| Formula | Symmetry | System | Functional | Remark | Result | observed |
|---|---|---|---|---|---|---|
| Cs3RbZn2F9 | P-3m1 | - | r²SCAN | - | Bader volume averaged over Cs sites 32.0 Å³; Bader volume averaged over Rb sites 22.1 Å³; Bader volume averaged over Zn sites 8.3 Å³; Bader volume averaged over F sites 14.4 Å³ | - |
| Ba₃CaNb₂O₉ (barium calcium niobate) | P-3m1, #164 | holes | HSE06 + SOC | - | S at carrier concentration 1e+18 cm⁻³ and T = 300 K 750 μV/K; S at carrier concentration 1e+19 cm⁻³ and T = 300 K 552 μV/K; S at carrier concentration 1e+20 cm⁻³ and T = 300 K 355 μV/K; S at carrier concentration 1e+21 cm⁻³ and T = 300 K 165 μV/K | - |
| C₁₂H₁₀CdN₂O₈ | P2/c, #13 | point defect v_C, Wyckoff 4g, x = 0.44, y = 0.29, z = 0.53, equilibrium with the decomposition phases | r2SCAN+rVV10 with HSE06 band edges | - | formation energy for EF in the middle of the band gap 0.51 eV | - |
| Ge₅Ru₃Sm₂ | Ibam, #72 | - | r²SCAN | - | partial DOS of Sm 5d states at EF per eV and Sm atom 0.14; partial DOS of Ru 4d states at EF per eV and Ru atom 0.22; partial DOS of Ge 4s states at EF per eV and Ge atom 0.010; partial DOS of Ge 4p states at EF per eV and Ge atom 0.087 | - |
| Ge₄IrRh₃Y₂ | P-4m2, #115 | - | r²SCAN | - | nearest-neighbour bond length d(Rh–Ge) 2.44 Å; nearest-neighbour bond length d(Ir–Ge) 2.45 Å; nearest-neighbour bond length d(Y–Ge) 3.16 Å | - |
| GaMnSe₃ | Pnma, #62 | 300 K | r²SCAN | - | median speed of heat-carrying phonons along the highest-κ direction 1.6 km/s; median phonon scattering time for heat-carrying modes in the direction of best heat conduction 7.9 ps | - |
| NaCuO2 | C2/m | at 300 K | r²SCAN | - | cutoff frequency for 50% of the phonon heat transport 121 1/cm; cutoff frequency for 90% of the phonon heat transport 259 1/cm | - |
| melt-quenched amorphous zirconium hafnium aluminum oxide (Zr₀.₇₅Hf₀.₁₉Al₀.₀₆O₁.₉₇) | - | - | r²SCAN | a learned potential made the glass | static dielectric constant 23.934 | - |
| antifluorite magnesium silicide | - | - | r²SCAN | - | mean linear thermal expansion coefficient at 300 K within the full quasi-harmonic approximation (r2SCAN) 14.5 ppm/°C; fraction of the positive contribution to thermal expansion canceled by modes with negative Grüneisen parameters at 300 K (r2SCAN) 0.00 % | linear thermal expansion coefficient 14.8 10⁻⁶/K (CaF2 type) |
| Au₂ScSr | P4/mmm, #123 | - | r²SCAN | - | width of the hyperbolic region 0.00 eV; average imaginary part of the interband relative permittivity (800–2500 nm) 25 | - |
| RuSe2 | Pa-3 | - | LDA | - | formation energy from the elements -0.51 eV atom⁻¹ | formation enthalpy -175.3 kJ/mol (298 K) |
| HfSbTa₂ | Cmcm, #63 | - | r²SCAN | - | ε″ (interband, 3 eV) 16; ε″ (interband, 5 eV) 14 | - |
| a-Fe-B-Nb-Co (12 at.% B, 12 at.% Nb and 8 at.% Co, balance Fe) | - | - | r²SCAN | a learned potential made the glass | density d 7.76 g/cm3 | - |
| B₂Cl₈CsRb | P-3, #147 | - | r2SCAN+rVV10 | - | average net Bader charge per Cs atom 0.89 e; average net Bader charge per Rb atom 0.89 e; average net Bader charge per B atom 2.04 e; average net Bader charge per Cl atom -0.73 e | - |
| FeIn₃O₁₀Ti₂ | P2₁, #4 | - | r2SCAN+U | - | lowest zone-centre optical mode frequency 70 1/cm | - |
| Ba₂O₁₀P₂U | P-1, #2 | 300 K | r²SCAN | - | lattice thermal conductivity 1.1 W/(m K); phonon thermal conductivity of the isotopically pure crystal 1.1 W/(m K); κL at 100 nm grain size 0.93 W/(m K); lattice thermal diffusivity (D_lat) 0.61 mm²/s; volumetric specific heat at constant volume 1.85 MJ/(m³ K); Cv-weighted anharmonic phonon linewidth as % of frequency 4.1 | - |